Computed values

r2SCAN+D4 run on Mn4Nb2O9 (P-3c1) finished: volume of the unit cell = 343.2 Å³, number of formula units Z = 2
DFT (r2SCAN) run on ScSeS (P-1) finished: unit cell volume (Z = 2) = 128.9 Å³
r2SCAN+rVV10 run on Na2Zn7Sn2As8 (Pmmn) finished: unit cell volume = 835.6 Å³, number of formula units Z = 2
r2SCAN+SOC run on Rb2NaZnF6 (Fm-3m) finished: volume of the unit cell (40 atoms) = 595.2 Å³
PET-MAD-S 1.6 (machine-learned potential) run on HfTiCu2Si4 (P4mm) finished: cell volume V = 114.3 Å³, number of atoms in the cell = 8, volume per atom = 14.28 Å³
DFT (r2SCAN) run on SrPb6Cu2S8 (C222) finished: unit-cell volume (Z = 4) = 1682 Å³, volume per atom = 24.73 Å³
r2SCAN+rVV10 run on Ac2O3 (P-3m1) finished: unit cell volume = 90.50 Å³, number of atoms in the cell = 5
PET-OMat-S (machine-learned potential) run on rock-salt SrSe (Fm-3m) finished: cell volume (Z = 4) = 250.6 Å³, volume per atom = 31.32 Å³
SevenNet-l3i5 (machine-learned potential) run on SnAsTe3 (P21/m) (remark: doubtful: it relaxed to a cell whose proportions differ from the given one's by over 8%) finished: cell volume V = 332.9 Å³, number of atoms in the cell = 10, volume per atom = 33.29 Å³
hybrid DFT (HSE06) run on Cd4ZnSe4S (P1) finished: unit-cell volume = 269.9 Å³, number of atoms in the cell = 10, volume per atom = 26.99 Å³
HSEsol run on CsCl-type CoAl finished: volume of the unit cell = 21.71 Å³, number of formula units Z = 1
AM05 run on LiClO4 (Pnma) finished: cell volume (Z = 4) = 304.8 Å³
MACE-MPA-0 (machine-learned potential) run on Hf2ZrC2N (P-3m1) finished: unit-cell volume = 74.75 Å³, number of formula units Z = 1
r2SCAN+rVV10 run on CaTaO2N (Pmc21) finished: unit cell volume (Z = 4) = 243.2 Å³
DFT-PBEsol run on MgZn2-type ScFe2 finished: unit cell volume = 161.0 Å³, number of atoms in the cell = 12, volume per atom = 13.42 Å³
DFT (r2SCAN) run on La6IrAg2 (P21/c) finished: cell volume V (Z = 2) = 595.4 Å³, volume per atom = 33.08 Å³
DFT (r2SCAN) run on Cd3BPO7 (Cm) finished: conventional cell volume (48 atoms) = 632.7 Å³
CAM-B3LYP run on In4Al3As2Bi5 (R3m) finished: conventional cell volume (hexagonal axes, Z = 3) = 1359 Å³, volume per atom = 32.35 Å³
DFT (r2SCAN) run on NaSrHfNbO6 (P4/nmm) finished: cell volume = 262.8 Å³, number of formula units Z = 2, volume per atom = 13.14 Å³
DFT-PBE run on AuCu3-type LaPb3 finished: volume of the unit cell (Z = 1) = 123.2 Å³
PET-OMat-S (machine-learned potential) run on Li2CO3 (C2/c) finished: volume of the unit cell = 217.4 Å³, number of formula units Z = 4
r2SCAN+rVV10 run on CsTbTeCl2 (Pnma) finished: unit cell volume (Z = 4) = 679.4 Å³
r2SCAN+rVV10 run on Ba5Sb2O2 (Cc) finished: cell volume = 1250 Å³, number of formula units Z = 4
MACE-MPA-0 (machine-learned potential) run on ordered Mg0.5Cd0.5CoTe2 (I-4m2) finished: unit cell volume = 377.5 Å³, number of atoms in the cell = 16
r2SCAN+rVV10 run on Sc2S3 (R-3c) finished: volume of the conventional unit cell (hexagonal axes) = 629.7 Å³, number of formula units Z = 6, volume per atom = 20.99 Å³
DFT-PBE run on WMoIrAg (Pmm2) finished: unit-cell volume = 62.35 Å³, number of formula units Z = 1
vdW-DF2 run on Hf2TiS6 (R-3) finished: volume of the unit cell (hexagonal axes, Z = 3) = 630.1 Å³, volume per atom = 23.34 Å³
DFT (r2SCAN) run on ScHfSi2 (Amm2) finished: unit cell volume (8 atoms) = 139.0 Å³
r2SCAN+rVV10 run on FeI2 (P-3m1) finished: cell volume V (3 atoms) = 95.01 Å³, volume per atom = 31.67 Å³
PBE0 run on ordered Sn0.8Ge0.2Se (R-3m) finished: cell volume V (hexagonal axes, 30 atoms) = 785.8 Å³, volume per atom = 26.19 Å³
hybrid DFT (HSE06) run on Zn6HgS6Se (R3m) finished: unit-cell volume (hexagonal axes) = 890.2 Å³, number of atoms in the cell = 42, volume per atom = 21.19 Å³
rev-vdW-DF2 run on WTaRe2Te8 (Imm2) finished: unit cell volume = 615.4 Å³, number of formula units Z = 2, volume per atom = 25.64 Å³